Q: What does r2SCAN+rVV10 give for Fm-3m TiN(100) on Fm-3m ZrN(100)?
A: The interface separation energy is 1.24 J/m2, the shortest nearest-neighbor distance across the interface is 2.17 Å and the V_CPD is 0.654 eV.

Task: estimate the r2SCAN result for orthorhombic IrPd₂Se₂ in Ibam, no. 72.
Answer: calculated fundamental gap including spin–orbit effects 0.00 eV

Q: What does r2SCAN give for monoclinic ScLaNa₂Te₄ in P2/m, no. 10?
A: The volume is 32.0 Å^3/atom.

Q: What does r2SCAN and r2SCAN+rVV10 give for α-Cs3Sb2Cl9 in P-3m1?
A: The maximum polar LO phonon wavenumber is 292 1/cm.

Q: What does r2SCAN with HSE06 band edges give for Te vacancy in BaWTeO5F2 in P21/c (in the growth that favours it most) (remark: further charges may be stable)?
A: The defect formation energy at mid-gap is 3.93 eV.

Task: estimate the r2SCAN result for orthorhombic CoErB₄ in Pbam, no. 55 (remark: 4f moments left out).
Answer: largest local moment 0.86 Bohr magnetons, μ0M 0.00 T, abs(P(EF)) 0.00 % and energy by which FM order is favored over the best competing order -25 meV per magnetic atom

Task: estimate the r2SCAN+rVV10 result for monoclinic Al₂MgCl₈ in C2/c, no. 15.
Answer: magnitude of CQ(Al) 6.27 MHz and highest ν_NQR(Al) 1.82 MHz

Q: What does r2SCAN give for tetragonal AuTiSc₂O in P4/mmm, no. 123?
A: The DOS at EF with SOC is 0.34 per eV per atom.

Q: What does r2SCAN give for the (110) face of cubic ordered Ba₀.₅Sr₀.₅Mg in Fm-3m, no. 225 (BaSrMg₂-terminated, with BaSrMg₂ beneath)?
A: The displacement of surface barium atoms away from the middle of the slab is 0.14 Å, the displacement of surface magnesium atoms away from the middle of the slab is -0.28 Å and the displacement of surface strontium atoms away from the middle of the slab is -0.09 Å.

Q: What does r2SCAN+rVV10 with HSE06 band edges give for the 2D heterostructure Mo₀.₂₅W₀.₇₅S₂/PtSSe (remark: this method failed a lab check: barrier for holes)?
A: The hole barrier from the bottom layer into the top layer is -0.0801 eV.

Task: estimate the HSE06 result for tetragonal GePoO₄ in I4₁/amd, no. 141.
Answer: calculated energy gap 4.40 eV

Task: estimate the r2SCAN shifted to the HSE06 gap result for orthorhombic Zr₃Li₁₄K₂O₁₄ in Immm, no. 71.
Answer: a-axis refractive index at 589 nm 1.79, refractive index n along [010] at λ = 589 nm 1.79 and refractive index along the c axis at 589 nm 1.78

Task: estimate the r2SCAN result for orthorhombic Ga₂Cu₃La₃ in Cmcm, no. 63.
Answer: C_abs/V of a small sphere in water (400–700 nm) 21 μm²/μm³ and C_abs/V of a small sphere in water (700–1350 nm) 4.9 μm²/μm³

Task: estimate the PBEsol+DMFT at 600 K with a fixed double counting result for YFe5CoNi3Si4 in Ima2 (double counting: fixed, bands: pbesol, kelvin: 600).
Answer: share of the density of states projected onto magnetic ions at the poorer gap edge in dynamical mean-field theory (0 if there is no gap or a wide band sets it) 0.00 %

Task: estimate the r2SCAN result for monoclinic Au₂Ba₂Ge in C2/m, no. 12.
Answer: average Ba Bader charge 1.30 e, average Au Bader charge -1.00 e and average Ge Bader charge -0.59 e

Q: What does r2SCAN+rVV10 give for trigonal Cu₂Ca₃Ge₂P₄ in P-3m1, no. 164?
A: The bulk modulus K is 57 GPa.

Task: estimate the r2SCAN result for orthorhombic YSrBaSbO₆ in P222, no. 16.
Answer: conduction-band density-of-states effective mass 0.43 m_e, CB effective density of states at 300 K 7.1e+18 per cm³, energy separation between the two lowest conduction bands 0.13 eV, hole mass 2.6 m_e, hole density-of-states effective mass 3.5 m_e and 300 K effective density of valence-band states NV 1.7e+20 per cm³

Q: What does r2SCAN give for tetragonal Y₂GeS in I4₁/amd, no. 141?
A: The Y 4d contribution to N(EF) in states per eV per Y atom is 0.15, the Ge 4s contribution to N(EF) in states per eV per Ge atom is 0.001, the Ge 4p contribution to N(EF) in states per eV per Ge atom is 0.19 and the S 3p contribution to N(EF) in states per eV per S atom is 0.031.

Task: estimate the r2SCAN result for Ca2LaAu3 in Cmmm (remark: metallic, and in good metals electrons carry most of the heat).
Answer: K/G 2.53, longitudinal sound velocity vL 3.21 km s⁻¹, vt 1.63 km s⁻¹, mean sound speed 1.83 km s⁻¹, Debye temperature (ΘD) 187 K and minimal lattice thermal conductivity (k_min) 0.43 W m⁻¹ K⁻¹

Q: What does r2SCAN give for tetragonal LiBO₂?
A: The energy separation between the two highest valence bands is 0.19 eV.

Task: estimate the MN12-SX result for K2SrPbGe2O7 in P3.
Answer: calculated minimum direct band gap 4.560 eV and median photon energy of the optical transitions 9.791 eV

Task: estimate the r2SCAN result for the (111) face of cubic Rb₂PoBr₆ in Fm-3m, no. 225 (12.5 Å film).
Answer: surface energy per unit area 0.06 J/m2

Task: estimate the r2SCAN result for orthorhombic ordered MgIn₁.₅Ga₀.₅ in Pmm2, no. 25.
Answer: real part of the dielectric function at 633 nm -31 and Im(ε) at 633 nm 16

Q: What does r2SCAN+U give for monoclinic Mn₂CuO₅ in C2/c, no. 15?
A: The net magnetization is 0.62 μB per atom.

Task: estimate the r2SCAN result for tetragonal Ti₇HfBa₈O₂₄ in I4mm, no. 107 (remark: has imaginary modes).
Answer: frequency of the most unstable phonon mode -179 1/cm and highest lattice vibrational frequency 802 1/cm

Task: estimate the r2SCAN result for Sr2Pt7AlAs3 in I-4m2.
Answer: ratio of the second-largest to the largest principal plasma energy 1, flat-surface absorptance averaged over the solar spectrum 44 %, T_vis (daylight, 200 nm thick film) 0.00 %, LSPR quality factor −ε′/ε″ (λ = 555 nm) 0.17, R at 555 nm 52 % and polarised reflectance contrast ΔR at 555 nm 8 points

Task: estimate the mBJ result for Na2PbI4 in Cmmm.
Answer: calculated minimum direct band gap 3.727 eV

Q: What does r2SCAN give for rhombohedral Ga₃Co₄Ti in R-3m, no. 166?
A: The density ρ is 8.53 g/cm^3, the ΔE vs. competing phases is 13 meV atom⁻¹, the cohesive energy (E_coh) is 4.33 eV per atom and the density of states at the Fermi level is 0.30 per eV per atom.

Q: What does r2SCAN give for tetragonal AgNi₉V₂ in P4/mmm, no. 123?
A: The number of electrons in occupied 3d states per V atom is 3.9, the mean energy of the filled vanadium 3d states measured from the Fermi level is -2.83 eV, the number of electrons in occupied 3d states per Ni atom is 8.8, the mean energy of the filled nickel 3d states measured from the Fermi level is -2.07 eV, the number of electrons in occupied 4d states per Ag atom is 9.8 and the mean energy of the filled silver 4d states measured from the Fermi level is -5.23 eV.

Q: What does r2SCAN give for monoclinic Pt₄RuLa₇ in Cm, no. 8?
A: The shortest La–Ru distance is 2.71 Å and the shortest La–Pt distance is 2.93 Å.

Task: estimate the r2SCAN result for tetragonal GaMg₂SrSi in I4mm, no. 107.
Answer: elastic stiffness C11 95.3 GPa, elastic stiffness C12 29.0 GPa, elastic stiffness C13 25.2 GPa, elastic stiffness C33 109 GPa, elastic stiffness C44 50.5 GPa and elastic stiffness C66 38.5 GPa

Q: What does r2SCAN give for orthorhombic ZrBa₂O₄ in Pbam, no. 55?
A: The main component Vzz of the EFG tensor at Ba is -19.8 ×10²¹ V/m², the asymmetry parameter η of the Ba EFG tensor is 0.25, the magnitude of CQ(Ba) is 113 MHz, the highest ν_NQR(Ba) is 57.0 MHz, the main component Vzz of the EFG tensor at Zr is 14.2 ×10²¹ V/m² and the asymmetry parameter η of the Zr EFG tensor is 0.95.